Calculated properties

RbNa<sub>4</sub>CuO<sub>2</sub>Se in #123 | LDA | unit cell volume: 185.7 Å³ | number of atoms in the cell: 9
lithium titanium tungsten oxide (Li<sub>2</sub>TiWO<sub>6</sub>) in #146 | r²SCAN | unit cell volume (hexagonal axes, 30 atoms): 299.7 Å³
Sr<sub>16</sub>Y<sub>7</sub>InTa<sub>8</sub>O<sub>48</sub> in #87 | r²SCAN | volume of the unit cell (160 atoms): 2248 Å³
titanium palladium germanide (TiPdGe) in #187 | OFR2 | conventional cell volume (Z = 1): 45.43 Å³
BaIn<sub>4</sub>GeSi<sub>2</sub> in #123 | r²SCAN | unit cell volume: 208.9 Å³ | number of formula units Z: 1
titanium sulfide (TiS) in #59 | r2SCAN+rVV10 | cell volume V: 234.9 Å³ | number of formula units Z: 8 | volume per atom: 14.68 Å³
cadmium magnesium sulfide (CdMg<sub>6</sub>S<sub>7</sub>) in #160 | r²SCAN | conventional cell volume (hexagonal axes): 968.9 Å³ | number of formula units Z: 3 | volume per atom: 23.07 Å³
cotunnite-type PbBr<sub>2</sub> | vdW-DF-cx | unit cell volume (12 atoms): 357.0 Å³
Heusler LiAg<sub>2</sub>In in #225 | PBE | unit cell volume: 293.1 Å³ | number of formula units Z: 4
BaAs<sub>2</sub>Bi in #12 | PET-OMat-S (machine-learned potential) | volume of the conventional unit cell: 522.9 Å³ | number of atoms in the cell: 16
Li4H4SeSO10 in P1 | MACE-MPA-0 (machine-learned potential) | volume of the unit cell (20 atoms): 231.2 Å³
ZrNiSn half-Heusler | MACE-MPA-0+D3(BJ) (machine-learned potential) | unit cell volume (12 atoms): 225.5 Å³
rutile WO2 in P42/mnm | RPBE | conventional cell volume: 68.53 Å³ | number of atoms in the cell: 6 | volume per atom: 11.42 Å³
silver aluminum selenide (AgAlSe<sub>2</sub>) in #115 | MACE-MPA-0 (machine-learned potential) | unit cell volume: 101.2 Å³ | number of formula units Z: 1
A15 Nb<sub>3</sub>Ir | PBEsol | unit cell volume (Z = 2): 133.2 Å³
scandium aluminum nitride (ScAlN<sub>2</sub>) in #123 | PBE | unit cell volume: 40.82 Å³ | number of formula units Z: 1
TmPt<sub>4</sub>Hg intermetallic in #216 | PBEsol | conventional cell volume: 420.5 Å³ | number of formula units Z: 4
NiRu intermetallic in #123 | SevenNet-l3i5 (machine-learned potential) | volume of the unit cell (2 atoms): 24.68 Å³
magnesium tin sulfide (Mg<sub>2</sub>SnS<sub>4</sub>) in #122 | r2SCAN+rVV10 | volume of the conventional unit cell: 596.4 Å³ | number of formula units Z: 4
Mg2SSe in P-4m2 | PW91 | volume of the conventional unit cell: 99.47 Å³ | number of formula units Z: 1
ZnPuF<sub>6</sub>·3H<sub>2</sub>O in #2 | r2SCAN+U | conventional cell volume (34 atoms): 328.4 Å³
MgTl2P2 in P63/mmc | r²SCAN | unit cell volume (Z = 2): 241.5 Å³
francium plutonium oxide (Fr<sub>2</sub>PuO<sub>4</sub>) in #139 | r²SCAN | cell volume V: 301.0 Å³ | number of atoms in the cell: 14
cesium lead oxide (Cs<sub>2</sub>PbO<sub>3</sub>) in #63 | r²SCAN | conventional cell volume (24 atoms): 543.4 Å³ | volume per atom: 22.64 Å³